First-principles data

Calculations on Sr2ZnAs2 (I4/mmm) with WC yield a directionally averaged hole effective mass (harmonic mean) of 0.360 m0.
Calculations on Ba2MnO4F2·H2O (#113) (u: 11.0, double counting: following, kelvin: 600) with PBEsol+DMFT at 600 K with U = 11 eV, paramagnetic yield a DMFT-calculated electronic gap of the paramagnet of 0.0 eV, a maximum persistent local magnetic moment along one axis in the paramagnetic state (DMFT) of 1.0 μB and a maximum root-mean-square z component of the instantaneous local moment in DMFT of 1.92 μB.
With LDA, we obtain for LaZn3 (Pm-3m) a computed bandgap energy of 0.00 eV.
Calculations on Rb3TlCl4 (P4/mmm) with r2SCAN+rVV10 yield an ε_s of 13.5.
With PBEsol, we obtain for cubic barium fluoride a lowest optical phonon frequency at Γ (imaginary shown as negative) of 182.1 cm-1, an orientation-averaged phonon thermal conductivity at 300 K of 6.655 W/mK and a mean phonon thermal conductivity κ_ph at 300 K, excluding phonon-isotope scattering of 6.671 W/mK. As measured, BaF2 (Fm-3m) has a thermal conductivity of 0.109 W/(cm K) (single crystal, 305 K).
Calculations on HfAuAl (#189) with r2SCAN yield a magnetic moment per atom of 0.00 Bohr magnetons per atom.
Calculations on niobium dinitride (NbN2) (#140) with r2SCAN yield a density ρ of 7.37 g/cm3, a ΔE vs. competing phases of 415 meV/atom, a cohesive energy E_c of 5.88 eV per atom and a D(E_F) of 0.24 per eV per atom.
Calculations on LaRu2In2B (P4/mmm) with r2SCAN yield a volume of 18.7 Å3/atom.